Computed values

We ran r²SCAN on CaGaSn (space group P6_3/mmc, #194) and found that its second-order elastic constant C11 is 108 GPa, its second-order elastic constant C12 is 33.2 GPa, its second-order elastic constant C13 is 24.8 GPa, its second-order elastic constant C33 is 61.9 GPa and its second-order elastic constant C44 is 34.2 GPa.
When MnAl4 (space group Cm, #8) is calculated with r²SCAN, the second-order elastic constant C46 is -5.5 GPa.